First-principles data

formula	symmetry	system	theory	remark	result
NaAcTe2	P63/mmc	-	r²SCAN	-	mean high-frequency relative permittivity 5.697; long-wavelength refractive index n_∞ averaged over polarisation directions 2.387; n_e − n_o -0.153
monoclinic Be2Si2As3P	C2, monoclinic	substitutional niobium on the silicon site, at the defect's most favorable μ limit	r²SCAN with HSE06 band edges	-	formation energy in the +1 charge state with the Fermi level at the valence band maximum 2.08 eV; formation energy in the 0 charge state with the Fermi level at the valence band maximum 2.56 eV; formation energy in the -1 charge state with the Fermi level at the valence band maximum 3.80 eV; formation energy in the -2 charge state with the Fermi level at the valence band maximum 6.20 eV
KAuS3	C2/c	(001) surface, 6.9 Å film	AM05	-	CBM depth below vacuum 2.70 eV
(10-11) trigonal MnFeGe surface	P-3m1, trigonal	top layer half a plane of Mn, then Fe	r²SCAN	-	magnetization integrated within the sphere around each topmost Mn atom 3.71 Bohr magnetons; magnetization integrated within the sphere around each topmost Fe atom 2.81 Bohr magnetons
YAgZn10	Pmmm	-	r²SCAN	-	reflectivity (450 nm) 65 %; reflectivity (550 nm) 63 %; reflectivity (633 nm) 60 %; reflectivity (650 nm) 59 %
orthorhombic Ta14WSn	Cmmm, orthorhombic	-	r²SCAN	-	abs. cross section per particle volume (small sphere in water, 400–700 nm) 15 μm²/μm³; abs. cross section per particle volume (small sphere in water, 700–1350 nm) 4.9 μm²/μm³
tetragonal GeTe2 (germanium ditelluride)	I-42d, tetragonal	-	r²SCAN shifted to the HSE06 gap + SOC	-	computed absorption threshold measured from the band-gap energy 0.91 eV; direct absorption onset at α = 10 μm⁻¹ 1.71 eV; direct contribution to the absorption coefficient at 589 nm 32 per μm; maximum theoretical PV efficiency for a 0.5-micrometer-thick absorber (direct absorption only) 9.0 %
cubic La12Ni6Sn	Im-3, cubic	-	r²SCAN	-	CIELAB lightness L* 79; CIELAB a* (+ red, − green) 0.00; CIELAB b* 3; C* 3
orthorhombic Ba6Bi3O	Cmc21, orthorhombic	-	r²SCAN+rVV10	-	total spin mag. moment incl. SO coupling 0.81 μB per formula unit
orthorhombic Y2HfO5	Cmcm, orthorhombic	electrons as charge carriers	r²SCAN + SOC	-	Seebeck coefficient at 900 K and a carrier concentration of 1e+18 cm⁻³ -556 uV/K; Seebeck coefficient at 900 K and a carrier concentration of 1e+19 cm⁻³ -360 uV/K; Seebeck coefficient at 900 K and a carrier concentration of 1e+20 cm⁻³ -174 uV/K
cubic CrAu7	Fm-3m, cubic	-	r²SCAN	-	net magnetization 0.56 μB/atom
Ir substituting for Ti at the C49-TiSi2(131)/Si(111) interface	-	1.3×10¹⁴ cm⁻²	HSE06	another sort of site lies lower; an idealized interface; the same calculation in r2SCAN failed its lab check	electron SBH 0.75 eV; p-type Schottky barrier height 0.40 eV